Computed values

## Na$_2$CeWN$_4$ (Pmn2$_1$, no. 31)
r2SCAN results
nitrogen 2p occupation number per atom: 4.1
centroid of the occupied N 2p PDOS (E$_{VBM}$ = 0): -2.09 eV

## vacancy-ordered double perovskite cesium chloroplatinate
r2SCAN+rVV10 results
cesium 5p occupation number per atom: 6.0
centroid of the occupied Cs 5p PDOS (E$_{VBM}$ = 0): -5.74 eV
platinum 5d occupation number per atom: 8.0
centroid of the occupied Pt 5d PDOS (E$_{VBM}$ = 0): -3.12 eV
chlorine 3p occupation number per atom: 5.4
centroid of the occupied Cl 3p PDOS (E$_{VBM}$ = 0): -1.52 eV

## CsK2ZrCl8 (P2/m)
r2SCAN+rVV10 results
cesium 5p occupation number per atom: 6.0
centroid of the occupied Cs 5p PDOS (E$_{VBM}$ = 0): -6.79 eV
potassium 3p occupation number per atom: 6.0
centroid of the occupied K 3p PDOS (E$_{VBM}$ = 0): -12.17 eV
zirconium 4d occupation number per atom: 2.4
chlorine 3p occupation number per atom: 5.5

## FrNiPdF$_5$ (Imma, no. 74)
r2SCAN+U results
nickel 3d occupation number per atom: 8.1
centroid of the occupied Ni 3d PDOS (E$_{VBM}$ = 0): -3.17 eV
palladium 4d occupation number per atom: 8.4
centroid of the occupied Pd 4d PDOS (E$_{VBM}$ = 0): -1.98 eV
fluorine 2p occupation number per atom: 5.7
centroid of the occupied F 2p PDOS (E$_{VBM}$ = 0): -4.64 eV

## buckhornite (Pb$_2$BiAuTe$_2$S$_3$)
r2SCAN+rVV10 results
lead 6s occupation number per atom: 1.9
centre of gravity of the occupied Pb 6s states with respect to the Fermi energy: -7.68 eV
lead 6p occupation number per atom: 1.6
bismuth 6s occupation number per atom: 1.9
centre of gravity of the occupied Bi 6s states with respect to the Fermi energy: -10.93 eV
bismuth 6p occupation number per atom: 2.2

## YAu$_2$Zn$_3$ (P6/mmm, no. 191)
r2SCAN results
yttrium 4d occupation number per atom: 2.5
centre of gravity of the occupied Y 4d states with respect to the Fermi energy: -2.49 eV
gold 5d occupation number per atom: 9.7
centre of gravity of the occupied Au 5d states with respect to the Fermi energy: -5.27 eV
zinc 3d occupation number per atom: 10
centre of gravity of the occupied Zn 3d states with respect to the Fermi energy: -7.64 eV

## Zr$_2$TiPdN (P4/mmm, no. 123)
r2SCAN results
zirconium 4d occupation number per atom: 2.9
centre of gravity of the occupied Zr 4d states with respect to the Fermi energy: -2.18 eV
titanium 3d occupation number per atom: 2.7
centre of gravity of the occupied Ti 3d states with respect to the Fermi energy: -1.69 eV
palladium 4d occupation number per atom: 9.2
centre of gravity of the occupied Pd 4d states with respect to the Fermi energy: -3.29 eV

## Ti2Ir6B (P4/mmm)
r2SCAN results
titanium 3d occupation number per atom: 2.8
centre of gravity of the occupied Ti 3d states with respect to the Fermi energy: -3.01 eV
iridium 5d occupation number per atom: 7.9
centre of gravity of the occupied Ir 5d states with respect to the Fermi energy: -3.77 eV
boron 2p occupation number per atom: 2.6
centre of gravity of the occupied B 2p states with respect to the Fermi energy: -6.55 eV